{"formula": "LiPbVO4", "sg": "P21/m", "xc": "r²SCAN+rVV10 shifted to the HSE06 gap", "refractive index at 589 nm (at 22° from a)": 2.16, "refractive index at 589 nm (along b)": 2.17, "refractive index at 589 nm (at 38° from c)": 2.24}
{"formula": "tantalum tetrachloride (TaCl4)", "sg": "C2/m", "case": "at 600 K", "xc": "r²SCAN+rVV10", "frequency below which heat is carried (50%) [cm-1]": 46, "frequency below which heat is carried (90%) [cm-1]": 134}
{"formula": "cubic LaZn(110) on orthorhombic Ba2ZnBi2(011)", "xc": "r²SCAN+rVV10 with HSE06 band edges", "remark": "this method failed a lab check: a barrier's change between two metals on one substrate", "electron barrier [eV]": 0.0393, "hole barrier [eV]": -0.00739}
{"formula": "cadmium zinc selenide Cd3ZnSe4", "sg": "I-42m", "xc": "PBEsol", "lowest optical phonon at the zone centre (negative if imaginary) [cm⁻¹]": 44.69}
{"formula": "amorphous Ge38Te24S38", "xc": "r²SCAN+rVV10", "remark": "a learned potential made the glass", "harmonic heat capacity (100 K) [J/(g K)]": 0.220, "harmonic heat capacity (150 K) [J/(g K)]": 0.271, "harmonic heat capacity (200 K) [J/(g K)]": 0.300, "harmonic heat capacity (250 K) [J/(g K)]": 0.316, "harmonic heat capacity (300 K) [J/(g K)]": 0.327, "harmonic heat capacity (400 K) [J/(g K)]": 0.338}
{"formula": "Mn-Ir compound MnIr7", "sg": "Fm-3m", "xc": "r²SCAN", "remark": "not the ground state", "lowest optical phonon at the zone centre (negative if imaginary) [cm⁻¹]": 99.31}
{"formula": "sodium antimony disulfide (NaSbS2)", "sg": "C2/m", "xc": "r²SCAN", "remark": "has imaginary modes; without LO-TO splitting", "top optical phonon [cm-1]": 321}
{"formula": "AgBiSCl2", "sg": "Cmcm", "case": "negative charge carriers (e⁻)", "xc": "HSE06 + spin-orbit coupling", "highest power factor over relaxation time (300 K) [×10¹⁰ W/(m K² s)]": 6.5, "highest power factor over relaxation time (600 K) [×10¹⁰ W/(m K² s)]": 14, "highest power factor over relaxation time (900 K) [×10¹⁰ W/(m K² s)]": 21}
{"formula": "C18H14N2O6", "sg": "P-1", "xc": "r²SCAN+rVV10", "nearest neighbours (C–H) [Å]": 1.08, "nearest neighbours (C–O) [Å]": 1.21, "nearest neighbours (O–N) [Å]": 1.23, "nearest neighbours (C–N) [Å]": 1.29, "nearest neighbours (C–C) [Å]": 1.35}
{"formula": "CuGaTeSe", "sg": "I212121", "case": "positive charge carriers (holes)", "xc": "HSE06 + spin-orbit coupling", "Seebeck coefficient at 300 K (doping 1e+18 per cm³) [μV/K]": 423, "Seebeck coefficient at 300 K (doping 1e+19 per cm³) [μV/K]": 243, "Seebeck coefficient at 300 K (doping 1e+20 per cm³) [μV/K]": 103, "Seebeck coefficient at 300 K (doping 1e+21 per cm³) [μV/K]": 39}
{"formula": "YSbSe4", "sg": "P21/m", "xc": "r²SCAN+rVV10", "density [g/cm³]": 5.54, "energy above competing phases [meV/atom]": 55, "cohesive energy [eV/atom]": 3.99}
{"formula": "cesium hexafluorostannate (Cs2SnF6)", "sg": "P-3m1", "xc": "r²SCAN", "vibrational free energy (50 K) [meV/atom]": 39, "vibrational free energy (100 K) [meV/atom]": 34, "vibrational free energy (200 K) [meV/atom]": 13, "vibrational free energy (298 K) [meV/atom]": -18, "vibrational free energy (600 K) [meV/atom]": -152, "vibrational free energy (1000 K) [meV/atom]": -389}